First-principles data

TaMoN (tantalum molybdenum nitride) (space group P4/nmm) by PBEsol -> average surface energy γ_avg of the Wulff particle 2.17 J/m^2, area fraction of the dominant facet family in the Wulff shape 44 %, flatness of the equilibrium crystal shape 1.686, particle elongation (Gibbs–Wulff construction) 1, sphericity of the Wulff shape 0.82, formation energy of a 5 nm nanoparticle -0.655 eV atom⁻¹
CsSc16N16 (cesium scandium nitride) (space group P-42m) by r²SCAN -> average surface energy γ_avg of the Wulff particle 0.28 J/m^2, area fraction of the dominant facet family in the Wulff shape 84 %, flatness of the equilibrium crystal shape 10.99, particle elongation (Gibbs–Wulff construction) 1
NaNbO3 (sodium niobium oxide) (space group P-1) by PBEsol (remark: with most of the surface rearranged) -> average surface energy γ_avg of the Wulff particle 0.41 J/m^2, area fraction of the dominant facet family in the Wulff shape 40 %, flatness of the equilibrium crystal shape 1.48, particle elongation (Gibbs–Wulff construction) 1.99, sphericity of the Wulff shape 0.81, formation energy of a 5 nm nanoparticle -2.454 eV atom⁻¹
TiVO3 (titanium vanadium oxide) (space group R-3) by r²SCAN -> average surface energy γ_avg of the Wulff particle 1.47 J/m^2, area fraction of the dominant facet family in the Wulff shape 46 %, flatness of the equilibrium crystal shape 1.11, particle elongation (Gibbs–Wulff construction) 1, sphericity of the Wulff shape 0.94, formation energy of a 5 nm nanoparticle -2.868 eV atom⁻¹
Fe7Ge3 (space group R-3m) by r2SCAN+rVV10 -> average surface energy γ_avg of the Wulff particle 1.65 J/m^2, area fraction of the dominant facet family in the Wulff shape 32 %, flatness of the equilibrium crystal shape 1.183, particle elongation (Gibbs–Wulff construction) 1, sphericity of the Wulff shape 0.94, formation energy of a 5 nm nanoparticle 0.164 eV atom⁻¹
Ba11Ga9C60 (barium gallium carbide) (space group Amm2) by r2SCAN+rVV10 -> average surface energy γ_avg of the Wulff particle 0.60 J/m^2, area fraction of the dominant facet family in the Wulff shape 78 %, flatness of the equilibrium crystal shape 7.48, particle elongation (Gibbs–Wulff construction) 1.02, formation energy of a 5 nm nanoparticle -0.027 eV atom⁻¹
ScTi4N4 (scandium titanium nitride) (space group I4/m), face: (0 0 1) by r²SCAN -> average surface energy γ_avg of the Wulff particle 1.61 J/m^2, area fraction of the dominant facet family in the Wulff shape 64 %, flatness of the equilibrium crystal shape 1.02, particle elongation (Gibbs–Wulff construction) 1, sphericity of the Wulff shape 0.81, formation energy of a 5 nm nanoparticle -1.660 eV atom⁻¹
MoGeSi (space group I4mm) by r²SCAN -> average surface energy γ_avg of the Wulff particle 2.025 J/m^2, area fraction of the dominant facet family in the Wulff shape 32 %, flatness of the equilibrium crystal shape 1, particle elongation (Gibbs–Wulff construction) 1, sphericity of the Wulff shape 0.96, formation energy of a 5 nm nanoparticle -0.032 eV atom⁻¹